PET-OMat-S (machine-learned potential) gives LiPd2Sn (Fm-3m, No. 225) a volume of the conventional unit cell of 256.0 Å³, a number of formula units Z of 4 and a volume per atom of 16.00 Å³.
BLYP gives VTiSi2C4 (P3m1, No. 156) a unit cell volume (8 atoms) of 94.33 Å³.
r2SCAN meta-GGA predicts that HfZrC2 (P4/mmm) has a unit-cell volume of 51.12 Å³, a number of atoms in the cell of 4 and a volume per atom of 12.78 Å³.
r2SCAN meta-GGA gives Zn4Si (Cmmm, No. 65) a unit-cell volume of 158.2 Å³ and a number of formula units Z of 2.